| crystal | space group | theory | result |
|---|---|---|---|
| Ru3B | P6_322 | r2SCAN meta-GGA | unit cell volume 98.48 Å³; number of formula units Z 2 |
| TiSiO4 | Cmmm | DFT (PBEsol) | volume of the unit cell (Z = 2) 110.1 Å³ |
| TiGeO4 | I4_1md | HSE06 hybrid DFT | volume of the conventional unit cell 235.2 Å³; number of atoms in the cell 24; volume per atom 9.800 Å³ |
| LiCoNiF6 | P4_2nm | PBE+U | unit cell volume 198.4 Å³; number of atoms in the cell 18 |
| AlB3N3P | R3m | DFT (PBEsol) | volume of the conventional unit cell (hexagonal axes, Z = 3) 203.1 Å³ |
| Bi2Mo2O7 | Cc | r2SCAN+U | unit cell volume (44 atoms) 601.5 Å³ |
| BiTh2N2 | I4/mmm | HSE06 hybrid DFT | conventional cell volume 232.5 Å³; number of formula units Z 2 |
| Ti5B2Si | I4/mcm | PET-OMAD-S (machine-learned potential) | volume of the unit cell (32 atoms) 418.8 Å³ |
| ScBiO3 | R32 | r2SCAN meta-GGA | cell volume (hexagonal axes) 419.8 Å³; number of atoms in the cell 30; volume per atom 13.99 Å³ |
| Li2Pt5Zn5 | Cmm2 | PET-MAD-S 1.6 (machine-learned potential) | unit cell volume (24 atoms) 400.0 Å³ |
| HgF2 | Fm-3m | PBE+D3(BJ) | cell volume V (12 atoms) 174.9 Å³ |
| Zr3AgZn2 | P4/mmm | DFT (PBEsol) | volume of the unit cell (Z = 1) 109.5 Å³ |
| rock-salt NbC | - | BLYP | unit-cell volume 93.52 Å³; number of formula units Z 4 |
| Cs3Au3Bi2 | R-3m | r2SCAN meta-GGA | volume of the unit cell (hexagonal axes) 928.8 Å³; number of formula units Z 3 |
| Y2CoAu | P4/mmm | r2SCAN meta-GGA | volume of the unit cell 85.36 Å³; number of atoms in the cell 4; volume per atom 21.34 Å³ |
| Cu2Ag2Al3 | P1 | DFT-LDA | cell volume 98.80 Å³; number of atoms in the cell 7 |